Computed values

Compound & Symmetry & Method & Remark & Result \\
\hline
Li2CoCl4 & P2/m & r2SCAN+U & - & stiffness coefficient c11 48.6 GPa; stiffness coefficient c12 15.6 GPa; stiffness coefficient c13 13.7 GPa; stiffness coefficient c22 71.3 GPa; stiffness coefficient c23 13.6 GPa; stiffness coefficient c33 49.2 GPa \\
BaZn₃(BO₃)₂F₂ & P3̄ & r2SCAN & - & stiffness coefficient c15 -8.5 GPa \\
C₂₆H₃₀Cu₂N₄O₁₀ & P1̄ & r2SCAN+rVV10 & - & stiffness coefficient c44 9.4 GPa; stiffness coefficient c55 6.8 GPa; stiffness coefficient c66 16.7 GPa; stiffness coefficient c14 4.4 GPa; stiffness coefficient c15 -8.0 GPa; stiffness coefficient c16 -13.8 GPa \\
HfZr6Zn2 & P-1 & r2SCAN & - & stiffness coefficient c45 -8.1 GPa; stiffness coefficient c46 -3.2 GPa; stiffness coefficient c56 12.1 GPa \\
Ca-Bi compound Ca₂Bi₃ & Immm & r2SCAN+rVV10 & - & stiffness coefficient c44 6.0 GPa; stiffness coefficient c55 26.2 GPa; stiffness coefficient c66 18.1 GPa \\
Zr3Sn & Pm-3m & r2SCAN & - & stiffness coefficient c11 127 GPa; stiffness coefficient c12 94.3 GPa; stiffness coefficient c44 75.2 GPa \\
Sc-Cu-Zn compound Sc₆Cu₇Zn₁₆ & Fm3̄m & r2SCAN & - & stiffness coefficient c11 164 GPa; stiffness coefficient c12 79.4 GPa; stiffness coefficient c44 73.8 GPa \\
lutetium nickel germanide (LuNiGe₂) & Cmcm & r2SCAN & - & stiffness coefficient c44 56.6 GPa; stiffness coefficient c55 52.6 GPa; stiffness coefficient c66 30.8 GPa \\
C₉H₁₀ClNO₂ & P1̄ & r2SCAN+rVV10 & - & stiffness coefficient c11 18.3 GPa; stiffness coefficient c12 9.4 GPa; stiffness coefficient c13 11.6 GPa; stiffness coefficient c22 25.7 GPa; stiffness coefficient c23 20.3 GPa; stiffness coefficient c33 31.8 GPa \\
Sc-Zr-In compound Sc₂Zr₄In₃ & C2/m & r2SCAN & - & stiffness coefficient c46 11.4 GPa \\
Hf3TaFe4 & P4/mmm & r2SCAN & - & stiffness coefficient c11 327 GPa; stiffness coefficient c12 90.7 GPa; stiffness coefficient c13 98.0 GPa; stiffness coefficient c33 308 GPa; stiffness coefficient c44 63.8 GPa; stiffness coefficient c66 65.8 GPa \\
strontium ruthenium oxide (SrRuO₃) & Cm & r2SCAN & elastically unstable & stiffness coefficient c46 -3.1 GPa \\